Simulation summary

Formula & Symmetry & Method & Result \\
\hline
KAg2YCl6 & R-3 & r2SCAN & volume of the unit cell (hexagonal axes) 899.1 Å³; number of formula units Z 3; volume per atom 29.97 Å³ \\
La2Cu6Zn11 & R-3m & r2SCAN & unit-cell volume (hexagonal axes, Z = 3) 881.8 Å³ \\
Pt (platinum) & Im-3m & AM05 & cell volume 30.19 Å³; number of atoms in the cell 2 \\
YGa2 & P6/mmm & PBE+D3 & cell volume (Z = 1) 60.93 Å³ \\
Cr$_2$RbHTe$_2$ & P4/mmm & r2SCAN+rVV10 & volume of the conventional unit cell (6 atoms) 139.3 Å³ \\
Mo$_2$S$_3$Te & P3m1 & PBE+D3(BJ) & unit cell volume 112.6 Å³; number of formula units Z 1 \\
GaIn$_4$Sb$_2$P$_3$ & Cm & PBEsol & cell volume V 551.0 Å³; number of formula units Z 2 \\
Sc2SSeTe & P21/m & vdW-DF2 & unit cell volume (10 atoms) 281.4 Å³; volume per atom 28.14 Å³ \\
RhRuScSb & F-43m & r2SCAN & unit cell volume (Z = 4) 261.6 Å³ \\
MgB$_2$SiN$_4$ & I-42m & SevenNet-0 (machine-learned potential) & volume of the unit cell (16 atoms) 131.7 Å³ \\
Sb$_4$As$_2$Te$_3$ & P-1 & r2SCAN+rVV10 & volume of the conventional unit cell (Z = 8) 2191 Å³; volume per atom 30.43 Å³ \\
GaIn$_2$TlBr$_4$ & P2/m & r2SCAN+rVV10 & volume of the conventional unit cell 272.4 Å³; number of atoms in the cell 8 \\